Simulation summary

Within r2SCAN+rVV10, C8H4K2O4 [P21/c] is found to have an rms displacement of C along the a axis at 298 K of 0.127 angstrom, a root-mean-square displacement of carbon atoms along b at 298 K of 0.160 angstrom, a C c-axis RMS displacement at 298 K of 0.125 angstrom, an rms displacement of O along the a axis at 298 K of 0.140 angstrom, a root-mean-square displacement of oxygen atoms along b at 298 K of 0.185 angstrom and an O c-axis RMS displacement at 298 K of 0.141 angstrom.

Within r2SCAN meta-GGA, Ta2C (ditantalum carbide) [No. 62] is found to have an rms displacement of Ta along the a axis at 298 K of 0.046 angstrom, a root-mean-square displacement of tantalum atoms along b at 298 K of 0.049 angstrom, a Ta c-axis RMS displacement at 298 K of 0.046 angstrom, an rms displacement of C along the a axis at 298 K of 0.056 angstrom, a root-mean-square displacement of carbon atoms along b at 298 K of 0.056 angstrom and a C c-axis RMS displacement at 298 K of 0.059 angstrom.

Na2PdO3 [C2/m] was studied in r2SCAN meta-GGA, where its rms displacement of O along the a axis at 298 K equals 0.074 angstrom, its root-mean-square displacement of oxygen atoms along b at 298 K equals 0.073 angstrom and its O c-axis RMS displacement at 298 K equals 0.075 angstrom.

Within r2SCAN meta-GGA, YSc(AsO4)2 [No. 119] is found to have an Y c-axis RMS displacement at 298 K of 0.057 angstrom, an Y RMS displacement ⊥ c at 298 K of 0.065 angstrom, a Sc c-axis RMS displacement at 298 K of 0.067 angstrom, a Sc RMS displacement ⊥ c at 298 K of 0.075 angstrom, an As c-axis RMS displacement at 298 K of 0.052 angstrom and an As RMS displacement ⊥ c at 298 K of 0.066 angstrom.

zirconium tin carbide MAX phase was studied in r2SCAN meta-GGA, where its Zr c-axis RMS displacement at 298 K equals 0.057 angstrom, its Zr RMS displacement ⊥ c at 298 K equals 0.059 angstrom, its Sn c-axis RMS displacement at 298 K equals 0.060 angstrom, its Sn RMS displacement ⊥ c at 298 K equals 0.095 angstrom, its C c-axis RMS displacement at 298 K equals 0.071 angstrom and its C RMS displacement ⊥ c at 298 K equals 0.065 angstrom.

Rb2TiSi3O9 [No. 176] was studied in r2SCAN meta-GGA, where its Rb c-axis RMS displacement at 298 K equals 0.115 angstrom, its Rb RMS displacement ⊥ c at 298 K equals 0.120 angstrom, its Ti c-axis RMS displacement at 298 K equals 0.061 angstrom, its Ti RMS displacement ⊥ c at 298 K equals 0.070 angstrom, its Si c-axis RMS displacement at 298 K equals 0.069 angstrom and its Si RMS displacement ⊥ c at 298 K equals 0.065 angstrom.

rhombohedral Sb2Te3 [R-3m] was studied in r2SCAN+rVV10, where its Sb c-axis RMS displacement at 298 K equals 0.148 angstrom, its Sb RMS displacement ⊥ c at 298 K equals 0.111 angstrom, its Te c-axis RMS displacement at 298 K equals 0.119 angstrom and its Te RMS displacement ⊥ c at 298 K equals 0.102 angstrom.

Within r2SCAN+rVV10, SrCuSbSe3 [No. 11] is found to have an rms displacement of Sb along the a axis at 298 K of 0.128 angstrom, a root-mean-square displacement of antimony atoms along b at 298 K of 0.114 angstrom, a Sb c-axis RMS displacement at 298 K of 0.140 angstrom, an rms displacement of Se along the a axis at 298 K of 0.112 angstrom, a root-mean-square displacement of selenium atoms along b at 298 K of 0.099 angstrom and a Se c-axis RMS displacement at 298 K of 0.124 angstrom.

Within r2SCAN meta-GGA, Na2Mg2RuH8 [No. 55] is found to have an rms displacement of Ru along the a axis at 298 K of 0.086 angstrom, a root-mean-square displacement of ruthenium atoms along b at 298 K of 0.082 angstrom, a Ru c-axis RMS displacement at 298 K of 0.067 angstrom, an rms displacement of H along the a axis at 298 K of 0.176 angstrom, a root-mean-square displacement of hydrogen atoms along b at 298 K of 0.176 angstrom and a H c-axis RMS displacement at 298 K of 0.175 angstrom.

Within r2SCAN+U, delafossite silver iron oxide [No. 166] is found to have an Ag c-axis RMS displacement at 298 K of 0.072 angstrom, an Ag RMS displacement ⊥ c at 298 K of 0.106 angstrom, a Fe c-axis RMS displacement at 298 K of 0.085 angstrom, a Fe RMS displacement ⊥ c at 298 K of 0.068 angstrom, an O c-axis RMS displacement at 298 K of 0.076 angstrom and an O RMS displacement ⊥ c at 298 K of 0.079 angstrom.

ErCl3 (erbium trichloride) [No. 12] was studied in r2SCAN+rVV10, where its rms displacement of Er along the a axis at 298 K equals 0.146 angstrom, its root-mean-square displacement of erbium atoms along b at 298 K equals 0.146 angstrom, its Er c-axis RMS displacement at 298 K equals 0.173 angstrom, its rms displacement of Cl along the a axis at 298 K equals 0.182 angstrom, its root-mean-square displacement of chlorine atoms along b at 298 K equals 0.182 angstrom and its Cl c-axis RMS displacement at 298 K equals 0.176 angstrom.

Within r2SCAN meta-GGA, Ca5P8 [C2/m] is found to have an rms displacement of Ca along the a axis at 298 K of 0.101 angstrom, a root-mean-square displacement of calcium atoms along b at 298 K of 0.094 angstrom, a Ca c-axis RMS displacement at 298 K of 0.104 angstrom, an rms displacement of P along the a axis at 298 K of 0.083 angstrom, a root-mean-square displacement of phosphorus atoms along b at 298 K of 0.084 angstrom and a P c-axis RMS displacement at 298 K of 0.086 angstrom.